Within DFT (r2SCAN), CaAg2SnSe4 in I-42m, tetragonal is found to have a cell volume (16 atoms) of 469.2 Å³ and a volume per atom of 29.32 Å³.
Cu2Sb-type MnAlGe in P4/nmm, tetragonal was studied in PET-OMat-S (machine-learned potential), where its cell volume equals 89.16 Å³, its number of atoms in the cell equals 6 and its volume per atom equals 14.86 Å³.
Within DFT (PBEsol), ScAl3N4 in P3m1 is found to have a volume of the unit cell of 90.86 Å³ and a number of formula units Z of 1.
Within DFT (PBEsol), SrCu2Ge2 in I4/mmm is found to have a conventional cell volume (Z = 2) of 180.2 Å³ and a volume per atom of 18.02 Å³.
zinc-blende CdTe was studied in optB86b-vdW, where its conventional cell volume (Z = 4) equals 281.8 Å³ and its volume per atom equals 35.22 Å³.
Within DFT (r2SCAN), ScHf3N in Pmn2_1, orthorhombic is found to have a cell volume V of 186.7 Å³ and a number of atoms in the cell of 10.
CaAgCoF6 in Cc was studied in r²SCAN+U, where its unit cell volume equals 464.0 Å³ and its number of atoms in the cell equals 36.
Tl3TaSe4 in P-43m, cubic was studied in HSEsol, where its unit cell volume equals 472.5 Å³, its number of formula units Z equals 1 and its volume per atom equals 59.06 Å³.
Within r²SCAN+rVV10, BiAl2Se4 in P4/nnc, tetragonal is found to have a cell volume of 756.0 Å³, a number of formula units Z of 4 and a volume per atom of 27.00 Å³.
Within optB86b-vdW, Ga2BiSb in I-42d, tetragonal is found to have a volume of the unit cell of 494.4 Å³, a number of formula units Z of 4 and a volume per atom of 30.90 Å³.
Rh2PtInB in P4/mmm was studied in MACE-MPA-0 (machine-learned potential), where its volume of the conventional unit cell (Z = 1) equals 72.19 Å³ and its volume per atom equals 14.44 Å³.
Within DFT (PBE), SbGaNAs in Pm, monoclinic is found to have a conventional cell volume (16 atoms) of 323.1 Å³.